Simulation summary

r2SCAN gives LuFe4Ge2 (space group P42/mnm) an energy above hull of 58 meV/atom, a cohesive energy of 4.64 eV/atom, a states at Fermi level of 0.50 per eV per atom, an unenhanced Sommerfeld coefficient of 8.19 mJ/(mol K²) and a density of 8.70 g/cm³.

r2SCAN predicts that Ga2SiSe (space group I-42d) has a vibrational entropy (50 K) of 14.4 J/(mol K), a vibrational entropy (100 K) of 43.6 J/(mol K), a vibrational entropy (200 K) of 92.4 J/(mol K), a vibrational entropy (298 K) of 127.2 J/(mol K), a vibrational entropy (600 K) of 193.6 J/(mol K) and a vibrational entropy (1000 K) of 243.6 J/(mol K).

r2SCAN+rVV10 gives Rb2CuTaSe4 (space group Fddd) a vibrational entropy (50 K) of 70.4 J/(mol K), a vibrational entropy (100 K) of 157.6 J/(mol K), a vibrational entropy (200 K) of 275.2 J/(mol K), a vibrational entropy (298 K) of 350.4 J/(mol K), a vibrational entropy (600 K) of 486.4 J/(mol K) and a vibrational entropy (1000 K) of 588.0 J/(mol K).

r2SCAN+U+rVV10 gives α-CoI2 (space group P-3m1) a vibrational entropy (50 K) of 25.2 J/(mol K), a vibrational entropy (100 K) of 61.2 J/(mol K), a vibrational entropy (200 K) of 107.7 J/(mol K), a vibrational entropy (298 K) of 136.5 J/(mol K), a vibrational entropy (600 K) of 188.4 J/(mol K) and a vibrational entropy (1000 K) of 226.5 J/(mol K). As measured, it has a standard entropy of 153 J/(mol K) (298 K).

PBEsol+DMFT gives Ti4Co3Pt (space group C2/m) an electronic heat capacity coefficient γ of 34.576 mJ/(mol K²).

r2SCAN+rVV10 gives W2NbSe2S4 (space group R3m) an energy above hull of 56 meV/atom, a cohesive energy of 5.48 eV/atom, a states at Fermi level of 0.06 per eV per atom, an unenhanced Sommerfeld coefficient of 1.17 mJ/(mol K²), a density of 7.11 g/cm³ and a formation energy with spin-orbit coupling of -0.871 eV/atom.

r2SCAN gives Hf3MgN4 (space group Pm-3m) a vibrational entropy (50 K) of 8.8 J/(mol K), a vibrational entropy (100 K) of 38.4 J/(mol K), a vibrational entropy (200 K) of 100.8 J/(mol K), a vibrational entropy (298 K) of 156.0 J/(mol K), a vibrational entropy (600 K) of 276.0 J/(mol K) and a vibrational entropy (1000 K) of 373.6 J/(mol K).

r2SCAN gives Nb2HfSb (space group Cmcm) an energy above hull of 49 meV/atom, a cohesive energy of 5.78 eV/atom, a states at Fermi level of 0.53 per eV per atom, an unenhanced Sommerfeld coefficient of 5.00 mJ/(mol K²), a density of 10.06 g/cm³ and a formation energy with spin-orbit coupling of -0.341 eV/atom.

r2SCAN gives Nb2TaC2 (space group R-3m) an energy above hull of 30 meV/atom, a cohesive energy of 7.86 eV/atom, a states at Fermi level of 0.32 per eV per atom, an unenhanced Sommerfeld coefficient of 3.75 mJ/(mol K²), a density of 10.07 g/cm³ and a formation energy with spin-orbit coupling of -0.651 eV/atom.

r2SCAN gives MnCu3Al4 (space group P4/mmm) an energy above hull of 32 meV/atom, a cohesive energy of 3.89 eV/atom, a states at Fermi level of 0.23 per eV per atom, an unenhanced Sommerfeld coefficient of 4.24 mJ/(mol K²) and a density of 5.61 g/cm³.

r2SCAN+rVV10 gives CsRbWS4 (space group P21/m) a vibrational entropy (50 K) of 59.5 J/(mol K), a vibrational entropy (100 K) of 127.4 J/(mol K), a vibrational entropy (200 K) of 219.1 J/(mol K), a vibrational entropy (298 K) of 280.7 J/(mol K), a vibrational entropy (600 K) of 396.2 J/(mol K) and a vibrational entropy (1000 K) of 484.4 J/(mol K).

r2SCAN predicts that PaHTe (space group P-6m2) has an energy above hull of 0.0 meV/atom, a cohesive energy of 4.50 eV/atom, a states at Fermi level of 0.22 per eV per atom, an unenhanced Sommerfeld coefficient of 1.56 mJ/(mol K²), a density of 9.65 g/cm³ and a formation energy with spin-orbit coupling of -0.828 eV/atom.

r2SCAN gives Ag3Sn with 9/18 substitution of Ag atoms by Zn and 3/6 substitution of Sn atoms by In (remark: it fails the test of stability) a volume change on forming from the elements of -1.01 %, a heat of formation of 0.0345 eV/atom and an energy above competing phases of 0.069 eV/atom.

PBEsol+DMFT gives CoIr4Zr5 (space group P4/mmm) an electronic heat capacity coefficient γ of 26.90 mJ/(mol K²).

r2SCAN gives SnGaBa4 (space group P-1) an energy above hull of 54 meV/atom, a cohesive energy of 2.87 eV/atom, a states at Fermi level of 0.34 per eV per atom, an unenhanced Sommerfeld coefficient of 4.86 mJ/(mol K²), a density of 4.51 g/cm³ and a formation energy with spin-orbit coupling of -0.499 eV/atom.

r2SCAN predicts that ZnNi16Ca2 (space group R3m) has an energy above hull of 11 meV/atom, a cohesive energy of 4.28 eV/atom, a states at Fermi level of 0.96 per eV per atom, an unenhanced Sommerfeld coefficient of 42.9 mJ/(mol K²) and a density of 7.61 g/cm³.